r2SCAN predicts that NbSe4 [P4/mcc] has a cell volume V of 228.2 Å³ and a number of atoms in the cell of 10.

r2SCAN gives monoclinic Ba₂F₇Y [C2/c, #15] a cell volume (40 atoms) of 604.8 Å³.